First-principles data

r2SCAN gives rhombohedral V3Nb3Sb2 (space group R32, No. 155) a Fermi-level DOS projected onto Nb 4d orbitals (per eV per Nb atom) of 0.34, a Fermi-level DOS projected onto V 3d orbitals (per eV per V atom) of 0.71, a Fermi-level DOS projected onto Sb 5s orbitals (per eV per Sb atom) of 0.003 and a Fermi-level DOS projected onto Sb 5p orbitals (per eV per Sb atom) of 0.021.
r2SCAN gives Sc4TiPd5 (space group P4/mmm) a Fermi-level DOS projected onto Sc 3d orbitals (per eV per Sc atom) of 0.71, a Fermi-level DOS projected onto Ti 3d orbitals (per eV per Ti atom) of 1.82 and a Fermi-level DOS projected onto Pd 4d orbitals (per eV per Pd atom) of 0.23.
r2SCAN gives NiGaS2 (space group P-4m2) a Fermi-level DOS projected onto Ni 3d orbitals (per eV per Ni atom) of 0.69, a Fermi-level DOS projected onto Ga 4s orbitals (per eV per Ga atom) of 0.007, a Fermi-level DOS projected onto Ga 4p orbitals (per eV per Ga atom) of 0.018 and a Fermi-level DOS projected onto S 3p orbitals (per eV per S atom) of 0.067.
r2SCAN gives trigonal Zr2O (space group P-3m1, No. 164) a Fermi-level DOS projected onto Zr 4d orbitals (per eV per Zr atom) of 0.37 and a Fermi-level DOS projected onto O 2p orbitals (per eV per O atom) of 0.049.
r2SCAN predicts that cubic Ir3Sr2O9 (space group I23, No. 197) has a Fermi-level DOS projected onto Sr 4d orbitals (per eV per Sr atom) of 0.016, a Fermi-level DOS projected onto Ir 5d orbitals (per eV per Ir atom) of 0.31 and a Fermi-level DOS projected onto O 2p orbitals (per eV per O atom) of 0.086.
r2SCAN gives tetragonal ZnLa2N2 (space group I4/mmm, No. 139) a Fermi-level DOS projected onto La 5d orbitals (per eV per La atom) of 0.45, a Fermi-level DOS projected onto La 4f orbitals (per eV per La atom) of 0.078, a Fermi-level DOS projected onto Zn 3d orbitals (per eV per Zn atom) of 0.019 and a Fermi-level DOS projected onto N 2p orbitals (per eV per N atom) of 0.11.
r2SCAN gives tetragonal Rh3WMg2 (space group P4/mmm, No. 123) a Fermi-level DOS projected onto W 5d orbitals (per eV per W atom) of 0.95 and a Fermi-level DOS projected onto Rh 4d orbitals (per eV per Rh atom) of 0.64.
r2SCAN gives tetragonal InAg2La2 (space group P4/mbm, No. 127) a Fermi-level DOS projected onto La 5d orbitals (per eV per La atom) of 1.09, a Fermi-level DOS projected onto La 4f orbitals (per eV per La atom) of 0.12, a Fermi-level DOS projected onto Ag 4d orbitals (per eV per Ag atom) of 0.048, a Fermi-level DOS projected onto In 5s orbitals (per eV per In atom) of 0.020 and a Fermi-level DOS projected onto In 5p orbitals (per eV per In atom) of 0.61.
r2SCAN gives monoclinic PdGe14Si17 (space group Pm, No. 6) a Fermi-level DOS projected onto Pd 4d orbitals (per eV per Pd atom) of 0.30, a Fermi-level DOS projected onto Ge 4s orbitals (per eV per Ge atom) of 0.011, a Fermi-level DOS projected onto Ge 4p orbitals (per eV per Ge atom) of 0.058 and a Fermi-level DOS projected onto Si 3p orbitals (per eV per Si atom) of 0.077.
r2SCAN predicts that monoclinic Mn10ZrSi2 (space group P21, No. 4) has a Fermi-level DOS projected onto Zr 4d orbitals (per eV per Zr atom) of 0.77, a Fermi-level DOS projected onto Mn 3d orbitals (per eV per Mn atom) of 0.61 and a Fermi-level DOS projected onto Si 3p orbitals (per eV per Si atom) of 0.14.
r2SCAN gives orthorhombic AlZn5Mg (space group Pnma, No. 62) a Fermi-level DOS projected onto Zn 3d orbitals (per eV per Zn atom) of 0.008 and a Fermi-level DOS projected onto Al 3p orbitals (per eV per Al atom) of 0.24.
r2SCAN gives orthorhombic PtNi3Y4 (space group Pmm2, No. 25) a Fermi-level DOS projected onto Y 4d orbitals (per eV per Y atom) of 0.83, a Fermi-level DOS projected onto Ni 3d orbitals (per eV per Ni atom) of 0.36 and a Fermi-level DOS projected onto Pt 5d orbitals (per eV per Pt atom) of 0.14.
r2SCAN gives BaPt4Zn9 (space group I4/mcm) a Fermi-level DOS projected onto Ba 5d orbitals (per eV per Ba atom) of 0.77, a Fermi-level DOS projected onto Pt 5d orbitals (per eV per Pt atom) of 0.26 and a Fermi-level DOS projected onto Zn 3d orbitals (per eV per Zn atom) of 0.011.
r2SCAN gives hexagonal Al3AuNb2 (space group P63/mmc, No. 194) a Fermi-level DOS projected onto Nb 4d orbitals (per eV per Nb atom) of 0.59, a Fermi-level DOS projected onto Au 5d orbitals (per eV per Au atom) of 0.078 and a Fermi-level DOS projected onto Al 3p orbitals (per eV per Al atom) of 0.096.
r2SCAN gives Y3NiAl (space group Pnma) a Fermi-level DOS projected onto Y 4d orbitals (per eV per Y atom) of 0.85, a Fermi-level DOS projected onto Ni 3d orbitals (per eV per Ni atom) of 0.43 and a Fermi-level DOS projected onto Al 3p orbitals (per eV per Al atom) of 0.54.
r2SCAN gives orthorhombic Ir6Fe5Cr (space group Immm, No. 71) a Fermi-level DOS projected onto Cr 3d orbitals (per eV per Cr atom) of 0.53, a Fermi-level DOS projected onto Fe 3d orbitals (per eV per Fe atom) of 0.33 and a Fermi-level DOS projected onto Ir 5d orbitals (per eV per Ir atom) of 0.37.
r2SCAN+U predicts that orthorhombic Ce2Br5F2 (space group Cmmm, No. 65) has a Fermi-level DOS projected onto Ce 5d orbitals (per eV per Ce atom) of 0.011, a Fermi-level DOS projected onto Ce 4f orbitals (per eV per Ce atom) of 3.75, a Fermi-level DOS projected onto Br 4p orbitals (per eV per Br atom) of 0.16 and a Fermi-level DOS projected onto F 2p orbitals (per eV per F atom) of 0.001.
r2SCAN gives monoclinic Ga2Au3Ca2 (space group C2/m, No. 12) a Fermi-level DOS projected onto Ca 3d orbitals (per eV per Ca atom) of 0.43, a Fermi-level DOS projected onto Au 5d orbitals (per eV per Au atom) of 0.097, a Fermi-level DOS projected onto Ga 4s orbitals (per eV per Ga atom) of 0.045 and a Fermi-level DOS projected onto Ga 4p orbitals (per eV per Ga atom) of 0.68.
r2SCAN gives tetragonal Ir5CoV4 (space group P4/mmm, No. 123) a Fermi-level DOS projected onto V 3d orbitals (per eV per V atom) of 1.34, a Fermi-level DOS projected onto Co 3d orbitals (per eV per Co atom) of 0.86 and a Fermi-level DOS projected onto Ir 5d orbitals (per eV per Ir atom) of 0.51.
r2SCAN gives tetragonal AlRh4La2Si3 (space group P-4m2, No. 115) a Fermi-level DOS projected onto La 5d orbitals (per eV per La atom) of 0.93, a Fermi-level DOS projected onto La 4f orbitals (per eV per La atom) of 0.10, a Fermi-level DOS projected onto Rh 4d orbitals (per eV per Rh atom) of 0.52, a Fermi-level DOS projected onto Al 3p orbitals (per eV per Al atom) of 0.65 and a Fermi-level DOS projected onto Si 3p orbitals (per eV per Si atom) of 0.53.
r2SCAN predicts that rhombohedral AgSrF6 (space group R-3m, No. 166) has a Fermi-level DOS projected onto Ag 4d orbitals (per eV per Ag atom) of 0.69, a Fermi-level DOS projected onto Sr 4d orbitals (per eV per Sr atom) of 0.011 and a Fermi-level DOS projected onto F 2p orbitals (per eV per F atom) of 0.21.
r2SCAN+rVV10 gives orthorhombic Bi5Y (space group Cmmm, No. 65) a Fermi-level DOS projected onto Y 4d orbitals (per eV per Y atom) of 0.60, a Fermi-level DOS projected onto Bi 6s orbitals (per eV per Bi atom) of 0.033 and a Fermi-level DOS projected onto Bi 6p orbitals (per eV per Bi atom) of 0.58.
r2SCAN predicts that tetragonal Au5Cu4V (space group P4/mmm, No. 123) has a Fermi-level DOS projected onto V 3d orbitals (per eV per V atom) of 1.09, a Fermi-level DOS projected onto Cu 3d orbitals (per eV per Cu atom) of 0.095 and a Fermi-level DOS projected onto Au 5d orbitals (per eV per Au atom) of 0.097.
r2SCAN predicts that tetragonal Rh9FeTa2 (space group P4/mmm, No. 123) has a Fermi-level DOS projected onto Ta 5d orbitals (per eV per Ta atom) of 0.29, a Fermi-level DOS projected onto Fe 3d orbitals (per eV per Fe atom) of 0.33 and a Fermi-level DOS projected onto Rh 4d orbitals (per eV per Rh atom) of 0.60.